| Crystal | Symmetry | Functional | Remark | Result |
|---|---|---|---|---|
| rhombohedral RbNaCdSnCl6 | R3 | r2SCAN+rVV10 | - | unit cell volume (hexagonal axes, 30 atoms) 843.5 Å³ |
| rhombohedral Y4IrCuZn2 | R-3m | PBEsol | - | unit cell volume (hexagonal axes, 24 atoms) 495.8 Å³ |
| rhombohedral Sc3Ti5N8 | R-3m | r2SCAN | - | unit cell volume (hexagonal axes) 483.8 Å³; number of formula units Z 3 |
| hexagonal NbNiOs | P6_3/mmc | r2SCAN | - | unit cell volume (Z = 2) 83.52 Å³ |
| hexagonal DyZnSi | P-6m2 | PBEsol | - | unit cell volume 57.62 Å³; number of formula units Z 1 |
| rhombohedral CaTa2SbO3N3 | R3 | r2SCAN | - | unit cell volume (hexagonal axes) 386.7 Å³; number of formula units Z 3; volume per atom 12.89 Å³ |
| tetragonal AgAuRe2O8 | I-4 | MACE-MPA-0+D3(BJ) (machine-learned potential) | doubtful: it relaxed to a cell whose proportions differ from the given one's by over 8% | unit cell volume (Z = 2) 352.0 Å³ |
| orthorhombic Sn2ZrTiO6 | Pmm2 | PBE | - | unit cell volume 144.0 Å³; number of formula units Z 1; volume per atom 14.40 Å³ |